Simulation summary

Calculations on Cu13Si2 (P-1) with r2SCAN meta-GGA yield a copper 3d density of states at the Fermi energy per eV per copper atom of 0.089 and a silicon 3p density of states at the Fermi energy per eV per silicon atom of 0.36.
With r2SCAN meta-GGA, we obtain for Ga on Si's site next to Si on C's site in 4H-SiC (P63mc) (remark: Ga_Si–Si_C(+1) can rearrange into a lower defect; Ga_Si–Si_C can rearrange into a lower defect) an E(+/0) - E_VBM of 0.29 eV.
Calculations on the 193Ir Mössbauer spectrum of BaIr3Si2 (P6/mmm) with r2SCAN meta-GGA yield an isomer shift (IS) at the Ir site relative to Ir metal of -0.23 mm/s.
Calculations on Hf6MnAl2 (P-62m) with r2SCAN+SOC yield a Mn orbital moment for magnetization along [120] of -0.048 μ_B.
With r2SCAN meta-GGA, we obtain for GeSi8C (R3m) a ΔHf of 0.2 eV per atom.
With r2SCAN+U, we obtain for Co2O3 (R-3c) a Vzz at the Co nucleus of 0.37 ×10²¹ V/m², a Co-site field-gradient asymmetry parameter of 0.00, an absolute value of the nuclear quadrupole coupling constant of cobalt of 3.72 MHz, a position of the highest-frequency peak in the cobalt NQR spectrum of 0.798 MHz, a Vzz at the O nucleus of -5.81 ×10²¹ V/m² and an O-site field-gradient asymmetry parameter of 0.25.
With r2SCAN meta-GGA, we obtain for SrPd2Bi2 (P21/m) a magnetization M of 0.0 Bohr magnetons per atom.
With r2SCAN meta-GGA, we obtain for Mg4In4Ga (I4/mmm) an indium 5s density of states at the Fermi energy per eV per indium atom of 0.11, an indium 5p density of states at the Fermi energy per eV per indium atom of 0.30, a gallium 4s density of states at the Fermi energy per eV per gallium atom of 0.097 and a gallium 4p density of states at the Fermi energy per eV per gallium atom of 0.31.
With r2SCAN+rVV10, we obtain for K2GaSbBr6 (R3) a VB1–VB2 splitting of 2.26 eV.
Calculations on TiTaMnRh (P4mm) with r2SCAN meta-GGA yield a ΔHf of -0.4 eV per atom.
With r2SCAN meta-GGA, we obtain for the Fe5Ni2 (10-10) surface (R-3m) a work function Φ of 4.2 eV.
Calculations on dwornikite (NiSO4·H2O) with B3LYP (remark: in its own antiferromagnetic order) yield a magnetization M of 0.0 Bohr magnetons per atom.
Calculations on Pt5InSi (P4/mmm) with r2SCAN meta-GGA yield a resistivity ρ at 300 K of 16 uOhm cm.
With r2SCAN+rVV10, we obtain for NpP2O6F2 (C2/m) a Np 6d electron count per atom (filled states) of 1.4, a centre of gravity of the occupied Np 6d states with respect to the top of the valence band of -5.30 eV, a Np 5f electron count per atom (filled states) of 3.7, a centre of gravity of the occupied Np 5f states with respect to the top of the valence band of -0.98 eV, a P 3p electron count per atom (filled states) of 1.0 and a centre of gravity of the occupied P 3p states with respect to the top of the valence band of -6.58 eV.
With r2SCAN meta-GGA, we obtain for PtAs (P-3m1) a plasma frequency of 6.84 eV, a root-mean-square Fermi velocity of 9.83 ×10⁵ m/s, a ρλ of 10.8 ×10⁻¹⁶ Ω m², a minimum plasma frequency of 5.65 eV, a ħω_p (max) of 7.37 eV and a ρ × λ (best axis) of 9.38 ×10⁻¹⁶ Ω m².
With r2SCAN with HSE06 band edges, we obtain for C_O in beta-strontium orthosilicate (lattice site 4e (0.35, 0.23, 0.82), growth environment where the defect forms most readily) (remark: further charges may be stable) a defect formation energy ΔHD,q (q = -2, EF = EV) of 11.71 eV.
With r2SCAN+U, we obtain for Sr2Co(SeO3)3 (P-1) a Pugh ratio (K/G) of 1.98, a longitudinal wave velocity of 4.19 km/s, a vt of 2.30 km/s, a Debye-averaged speed of sound of 2.57 km/s, a T_Debye of 309 K and a minimum phonon thermal conductivity of 0.80 W/(m K).
With r2SCAN+rVV10, we obtain for AuCu3-type ScIn3 (Pm-3m) a calculated density of 7.26 g/cc, a decomposition energy (negative if stable) of -23 meV/atom, a cohesive energy Ec of 3.45 eV per atom and a total density of states (TDOS) at EF of 0.51 per eV per atom.
With PET-OMat-S+D3(BJ) (machine-learned potential), we obtain for Sr4Te3 (R-3m) (at 0.5 GPa) a frequency of the lowest Γ-point optical mode (negative values denote imaginary frequencies) of 40.41 1/cm.
With r2SCAN+rVV10 with HSE06 band edges, we obtain for Mg_In in InAsSe3 (C2/m) (at the allowed chemical potentials that minimize its formation energy) (remark: further charges may be stable) a defect formation energy E^f for a mid-gap Fermi level of 0.56 eV.
Calculations on UZr2S6 (P-31m) with r2SCAN+rVV10 yield a largest sphere-integrated spin magnetisation of 1.79 μ_B.
With r2SCAN meta-GGA, we obtain for Sn3Pb3C4Ge2 (Pmm2) (-2% uniaxial strain along [100]) a cell volume per atom of 21 Å^3/atom.
With PBEsol+DMFT, we obtain for NaYRuH6 (F-43m) (under biaxial strain of -2.4% in the (111) plane) a highest long-lived on-site d-electron moment in the paramagnetic (PM) phase of 0.000 μ_B and a largest instantaneous d-shell magnetic moment of 1.277 μ_B.
Calculations on LaBiOTe2 (P4/nmm) with r2SCAN+rVV10 yield a C11 of 110 GPa, a C12 of 48.4 GPa, a C13 of 33.0 GPa, a C33 of 65.3 GPa, a C44 of 4.4 GPa and a C66 of 62.5 GPa.